DFT results

formula	symmetry	method	misfit strain for the best symmetry-preserving match to Si(001) [%]	minimum coincidence cell area A_min on Si(001) (misfit ≤ 2%) [Å²]	ε_misfit for the best simple lattice match to Si(001) without symmetry breaking [%]	epitaxial strain on Si(001) (best simple match) [%]
cubic LaAlO3	Pm-3m, cubic	r²SCAN	1.7	15	1.7	1.7